Computed values

Zr<sub>5</sub>Ga<sub>2</sub>C<sub>3</sub> in R-3m / r2SCAN meta-GGA / reflectance (450 nm): 45 % / reflectance (550 nm): 47 % / reflectance (633 nm): 50 % / reflectance (650 nm): 50 %
Zr<sub>2</sub>PdSb<sub>3</sub> in P-4m2 / HISS (remark: without LO-TO splitting) / highest zone-center phonon frequency: 201 cm⁻¹
Sc<sub>4</sub>NiRu<sub>2</sub>Zn in R-3m / r2SCAN meta-GGA / field gradient Vzz (Ni): 0.45 ×10²¹ V/m² / field gradient's asymmetry (Ni): 0.00 / quadrupole coupling size (Ni): 1.77 MHz / highest NQR line (Ni): 0.883 MHz / field gradient Vzz (Ru): -1.06 ×10²¹ V/m² / field gradient's asymmetry (Ru): 0.00
clausthalite (PbSe), point defect Li<sub>Pb</sub> / HSE06 hybrid DFT / transition level above valence band (0/-1): 0.00 eV / transition level below conduction band (0/-1): 0.72 eV
ZnIn<sub>2</sub>TeSe<sub>3</sub> in P1, point defect Al<sub>Zn</sub> / HSE06 hybrid DFT / transition level above valence band (+1/0): 1.64 eV / transition level below conduction band (+1/0): 0.02 eV
C<sub>12</sub>H<sub>20</sub>Cl<sub>8</sub>N<sub>2</sub>Ni<sub>3</sub>O<sub>2</sub> in P-1 / HSE06 hybrid DFT / computed least direct gap: 4.16 eV
MnFe<sub>3</sub>Co<sub>2</sub> in Cmmm, (010) slab, thickness t = 11.9 Å / PET-OMat-S (machine-learned potential) / surface energy: 2.39 J/m²
Ra<sub>2</sub>SrPuO<sub>6</sub> in P2<sub>1</sub>/c / r²SCAN+U / mean Bader basin volume (Ra): 27.8 Å³ / mean Bader basin volume (Sr): 15.9 Å³ / mean Bader basin volume (Pu): 13.6 Å³ / mean Bader basin volume (O): 15.4 Å³
ScGa<sub>2</sub>Br<sub>5</sub> in C2/c / HSE06 hybrid DFT / computed band gap: 2.91 eV
Zr<sub>6</sub>VRh<sub>5</sub> in Immm / r2SCAN meta-GGA / field gradient Vzz (V): -0.79 ×10²¹ V/m² / field gradient's asymmetry (V): 0.37 / quadrupole coupling size (V): 0.992 MHz / highest NQR line (V): 0.210 MHz
ordered Sr<sub>0.25</sub>Ca<sub>0.75</sub>Cl<sub>2</sub> in Pm-3m / DFT (PBEsol) (remark: doubtful: the cell and its end members may not have kept one structure) / energy of mixing from SrCl2 and CaCl2 in the Fm-3m structure: 5.322 meV/atom
BiVSbO<sub>6</sub> in C2/c / r²SCAN+U / energy above hull: 49 meV/atom / density: 6.83 g/cm³ / formation energy with spin-orbit coupling: -1.804 eV/atom
Co3RuS8 in R-3 / r²SCAN + spin-orbit coupling / orbital moments (spins along c, Co): 0.028 μB / orbital moments (spins along c, Ru): 0.001 μB / orbital moments (spins along a, Co): 0.030 μB
LiAlS<sub>2</sub> in R-3m / PET-OMat-S (machine-learned potential) (remark: doubtful: the cell is unstable against strain in DFT) / elastic constant C11: 117.0 GPa / elastic constant C12: 31.45 GPa / elastic constant C13: 18.46 GPa / elastic constant C33: 181.5 GPa / elastic constant C44: -11.47 GPa
Pb<sub>2</sub>Ti<sub>3</sub>O<sub>8</sub> in C2/m, free carriers (electrons) / HSE06 + spin-orbit coupling / Seebeck coefficient at 600 K (doping 1e+18 per cm³): -651 μV/K / Seebeck coefficient at 600 K (doping 1e+19 per cm³): -454 μV/K / Seebeck coefficient at 600 K (doping 1e+20 per cm³): -264 μV/K / Seebeck coefficient at 600 K (doping 1e+21 per cm³): -121 μV/K
Fe<sub>6</sub>Co<sub>6</sub>NiPd in Amm2 / DFT (PBEsol) / net magnetic moment: 1.91 μB per atom
monoclinic AgSeO3 in C2/m, #12 / r²SCAN+rVV10 and HSE06 / highest polar longitudinal frequency: 821 cm-1
ordered GeSb<sub>2</sub>S<sub>1.5</sub>Te<sub>2.5</sub> in Cm, point defect Se<sub>S</sub> (site 1 of 3), on 1 of 9 sublattice sites / optB88-vdW (remark: doubtful: it includes the strain energy of another functional's geometry) / substitution energy: 0.22 eV
NpSO<sub>5</sub>, nanosheet / HISS / computed band gap: 4.24 eV
CaCu6Sn2 in P4/mmm / r2SCAN meta-GGA / mean Bader charge (Ca): 1.40 e / mean Bader charge (Cu): -0.09 e / mean Bader charge (Sn): -0.44 e
Cu<sub>2</sub>ZnSnSe<sub>3</sub>S in P1 / r2SCAN meta-GGA / mean Bader basin volume (Cu): 15.0 Å³ / mean Bader basin volume (Zn): 14.4 Å³ / mean Bader basin volume (Sn): 21.0 Å³ / mean Bader basin volume (Se): 29.1 Å³ / mean Bader basin volume (S): 25.3 Å³
FrCoTiOF<sub>5</sub> in Imma / r²SCAN+U / mean spins with what they induce (Co): 3 μB
KAgAl<sub>2</sub>Br<sub>8</sub> in P-3 / r²SCAN+rVV10 / volume: 30.7 Å³ per atom
ScRu<sub>6</sub>As<sub>4</sub> in P-6m2 / r2SCAN meta-GGA (remark: metallic, and in good metals electrons carry most of the heat) / bulk over shear modulus: 2.33 / longitudinal sound speed: 6.05 km/s / transverse sound speed: 3.16 km/s / mean sound speed: 3.53 km/s / Debye temperature: 426 K / minimum lattice thermal conductivity: 1.1 W/(m K)
ordered ScOI<sub>0.5</sub>Br<sub>0.5</sub> in C2/m / r²SCAN+rVV10 / mean Bader charge (Sc): 2.03 e / mean Bader charge (O): -1.36 e / mean Bader charge (I): -0.66 e / mean Bader charge (Br): -0.70 e
NaNiF<sub>3</sub> in Pnma / r²SCAN+U / largest spin moment within a sphere: 1.74 μB / mean spin splitting in the top 1 eV of filled states: 0.008 eV / mean spin splitting in the bottom 1 eV of empty states: 0.003 eV / best other order less best altermagnet: 6.3 meV per magnetic atom [expt.: ordered moment = 2.2 μB (perovskite, for Ni, neutron diffraction)]
RbMg4SbBi2 in P4/mmm / SevenNet-l3i5 (machine-learned potential) / volume: 32.6 Å³ per atom
C<sub>6</sub>H<sub>10</sub>Cl<sub>4</sub>CuN<sub>8</sub> in P2<sub>1</sub>/c / r²SCAN+rVV10 / energy above hull: 335 meV/atom / cohesive energy: 4.15 eV/atom / density: 2.07 g/cm³
Au4SnSiBi4 in Pm / DFT (PBEsol) / lowest optical phonon at the zone centre (negative if imaginary): 11.58 cm⁻¹
Mg2AlSi2 in Immm, -1.6% uniaxial strain along [010] / r2SCAN meta-GGA / density of states within about 0.2 eV of the Fermi level: 0.319 states/eV per atom / energy relative to the unstrained cell: 3.116 meV/atom / uniaxial stress, positive in tension: -3.428 GPa
Ba3Pd7Pt2 in R-3m / r2SCAN meta-GGA / volume: 20.5 Å³ per atom
BiIn2LaTe6 in Cm / rVV10 / lowest optical phonon at the zone centre (negative if imaginary): 20.33 cm⁻¹